First-principles data

| Crystal | Space group | Method | Result |
|---|---|---|---|
| Hf3S5Te | P3m1, trigonal | rev-vdW-DF2 | volume of the unit cell 208.3 Å³; number of atoms in the cell 9 |
| SrHfO3 | Pnma, orthorhombic | LAK | volume of the unit cell (20 atoms) 278.6 Å³ |
| 3R-CuGaO2 | - | DFT (PBEsol) | volume of the unit cell (hexagonal axes, Z = 3) 131.3 Å³; volume per atom 10.94 Å³ |
| La3As2O | Immm | r2SCAN meta-GGA | volume of the unit cell (12 atoms) 304.2 Å³ |
| Cu2NiSn | P4/mmm, tetragonal | MS-B86bl | volume of the unit cell (Z = 1) 53.58 Å³ |
| Li3Sb | P4/mmm, tetragonal | AM05 | volume of the unit cell (4 atoms) 72.15 Å³ |
| MgCd2O3 | Cmc21 | r2SCAN+D3(BJ) | volume of the unit cell (24 atoms) 345.7 Å³ |
| La2Rh3Ga | R-3m, rhombohedral | revTPSS | volume of the unit cell (hexagonal axes, Z = 3) 334.1 Å³ |
| MgSiO3 | Pnma | rigid-ion Morse (force field) | volume of the unit cell 173.7 Å³; number of atoms in the cell 20 |
| Nd3WCr2B12 | Cmmm, orthorhombic | r2SCAN meta-GGA | volume of the unit cell (72 atoms) 775.4 Å³ |
| KCa2InBr6 | R3, rhombohedral | PET-MAD-S 1.6 (machine-learned potential) | volume of the unit cell (hexagonal axes) 1051 Å³; number of atoms in the cell 30 |
| SbAsO4 | P21/m, monoclinic | r2SCAN+D4 | volume of the unit cell 177.4 Å³; number of formula units Z 2 |
| SrCaLu2O5 | Cmcm | r2SCAN meta-GGA | volume of the unit cell (36 atoms) 508.7 Å³; volume per atom 14.13 Å³ |
| K3O(NO2) | I4cm, tetragonal | r2SCAN meta-GGA | volume of the unit cell 531.2 Å³; number of formula units Z 4 |
| Y8Pt7As5 | P4/mmm, tetragonal | r2SCAN meta-GGA | volume of the unit cell (Z = 1) 434.0 Å³ |
| Rb3GaF6 | P-1 | DFT (PBEsol) | volume of the unit cell (Z = 1) 180.5 Å³ |
| β-CdP2 | - | r2SCANh | volume of the unit cell (Z = 8) 558.5 Å³ |
| Co3Rh2PtNi2 | Cm, monoclinic | DFT (PBEsol) | volume of the unit cell 191.7 Å³; number of atoms in the cell 16 |
| cinnabar (HgS) | P3121, trigonal | r2SCAN+D4 | volume of the unit cell (6 atoms) 146.3 Å³ |
| MgAl2GeN4 | Amm2, orthorhombic | DFT-LDA | volume of the unit cell 174.6 Å³; number of formula units Z 2; volume per atom 10.91 Å³ |
| Ge3Sb4O12 | R3 | DFT (PBE) | volume of the unit cell (hexagonal axes, 57 atoms) 1694 Å³ |
| Ce2YLuO6 | Pm, monoclinic | DFT (PBE) | volume of the unit cell 145.6 Å³; number of atoms in the cell 10 |
| Ca2ZnNi2 | C2/m, monoclinic | r2SCAN-L | volume of the unit cell (10 atoms) 190.3 Å³ |
| Nb4Mn | I4/m | r2SCAN meta-GGA | volume of the unit cell 165.4 Å³; number of atoms in the cell 10; volume per atom 16.54 Å³ |
| WFe2Pt | P4/mmm, tetragonal | r2SCAN meta-GGA | volume of the unit cell (Z = 1) 53.76 Å³ |
| hexagonal CrSi2 | - | HSE06 hybrid DFT | volume of the unit cell 102.7 Å³; number of atoms in the cell 9 |
| Ga2Al2N3As | P3m1, trigonal | DFT (PBE) | volume of the unit cell 108.7 Å³; number of formula units Z 1 |
| Hg8Se5Te3 | P3m1, trigonal | DFT (PBEsol) | volume of the unit cell 495.0 Å³; number of formula units Z 1 |
| LiCo2AlO4 | Pmn21, orthorhombic | r2SCAN+U | volume of the unit cell 176.3 Å³; number of atoms in the cell 16 |
| CrB-type CaSi | - | PET-MAD-S 1.6 (machine-learned potential) | volume of the unit cell 190.2 Å³; number of atoms in the cell 8 |
| In2Al3AsSb4 | R3m, rhombohedral | HISS | volume of the unit cell (hexagonal axes) 892.9 Å³; number of formula units Z 3; volume per atom 29.76 Å³ |
| LiMgPdSn-type CrFeCoGa | - | r2SCAN meta-GGA | volume of the unit cell 192.5 Å³; number of atoms in the cell 16 |